| Compound | Space group | Method | Remark | Pugh's ductility index (B/G) | Speed of sound (longitudinal) [km/s] | Transverse elastic wave velocity vt [km/s] | Average speed of sound [km/s] | θ_Debye [K] | κ_min [W/mK] |
|---|---|---|---|---|---|---|---|---|---|
| monoclinic C12H14Cl2I4N2Pb | P2_1/c | r2SCAN+rVV10 | - | 2.76 | 2.45 | 1.21 | 1.36 | 162 | 0.43 |
| orthorhombic AgGeS2 | Pmn2_1 | r²SCAN | metallic, and in good metals electrons carry most of the heat | 3.11 | 3.82 | 1.81 | 2.04 | 218 | 0.53 |
| trigonal Ti4Al2CO | P-3m1 | r²SCAN | metallic, and in good metals electrons carry most of the heat | 1.40 | 8.44 | 5.11 | 5.65 | 709 | 1.8 |
| Y2Pd9Sb | P4/mmm | r²SCAN | metallic, and in good metals electrons carry most of the heat | 2.43 | 4.67 | 2.41 | 2.70 | 313 | 0.80 |
| monoclinic Sc3MgO | Cm | r²SCAN | metallic, and in good metals electrons carry most of the heat | 1.65 | 6.56 | 3.80 | 4.22 | 474 | 1.1 |
| orthorhombic Ca2B5O9Br | Pnn2 | r²SCAN | - | 1.53 | 6.87 | 4.06 | 4.49 | 587 | 1.6 |
| SmMoO4F | P21/c | r²SCAN | - | 2.39 | 5.00 | 2.59 | 2.90 | 352 | 0.94 |
| tetragonal TaCuAu4 | P4/mmm | r²SCAN | metallic, and in good metals electrons carry most of the heat | 4.17 | 3.56 | 1.52 | 1.72 | 201 | 0.57 |
| YScMg6 | P4/mmm | r²SCAN | metallic, and in good metals electrons carry most of the heat | 1.43 | 5.87 | 3.53 | 3.90 | 406 | 0.88 |
| rhombohedral SrCrF6 | R-3 | r2SCAN+U | - | 1.56 | 2.63 | 1.55 | 1.71 | 207 | 0.53 |
| orthorhombic CsYZnSe3 | Cmcm | r2SCAN+rVV10 | - | 1.52 | 3.34 | 1.98 | 2.19 | 211 | 0.42 |
| Ba4Pd3 | R-3m | r²SCAN | metallic, and in good metals electrons carry most of the heat | 2.64 | 2.67 | 1.34 | 1.50 | 139 | 0.29 |
| monoclinic FeCo4Ni8 | C2/m | r²SCAN | metallic, and in good metals electrons carry most of the heat | 2.34 | 6.08 | 3.17 | 3.55 | 480 | 1.4 |
| cubic NbRhSb | F-43m | r²SCAN | metallic, and in good metals electrons carry most of the heat | 3.57 | 5.04 | 2.28 | 2.57 | 283 | 0.73 |
| tetragonal LaVO4 | - | r²SCAN | - | 3.33 | 5.91 | 2.74 | 3.09 | 371 | 1.0 |
| ScZrNiRu | Pmmm | r²SCAN | metallic, and in good metals electrons carry most of the heat | 2.54 | 5.58 | 2.84 | 3.18 | 372 | 0.97 |
| tetragonal Ta3Mn2Ru | P4/mmm | r²SCAN | metallic, and in good metals electrons carry most of the heat | 2.15 | 5.47 | 2.93 | 3.27 | 398 | 1.1 |
| monoclinic NiMn2Se3 | P2_1/m | r2SCAN+rVV10 | metallic, and in good metals electrons carry most of the heat | 1.60 | 3.59 | 2.09 | 2.32 | 258 | 0.60 |
| ErCuSi | P63/mmc | r²SCAN | metallic, and in good metals electrons carry most of the heat | 1.62 | 4.90 | 2.85 | 3.16 | 359 | 0.86 |
| rhombohedral Ca3NiMnO6 | R-3c | r2SCAN+U | - | 1.68 | 7.44 | 4.28 | 4.76 | 628 | 1.8 |
| Pt2AuIn4 | R-3m | r²SCAN | metallic, and in good metals electrons carry most of the heat | 4.68 | 3.34 | 1.36 | 1.54 | 165 | 0.43 |
| tetragonal Pd4In3Al | P4/mmm | r²SCAN | metallic, and in good metals electrons carry most of the heat | 3.36 | 4.44 | 2.05 | 2.31 | 269 | 0.73 |
| Ta5Ga | Cmmm | r²SCAN | metallic, and in good metals electrons carry most of the heat | 2.98 | 4.26 | 2.05 | 2.31 | 265 | 0.69 |
| monoclinic Zr4PTe5 | C2/m | r2SCAN+rVV10 | metallic, and in good metals electrons carry most of the heat | 1.47 | 4.16 | 2.49 | 2.75 | 274 | 0.57 |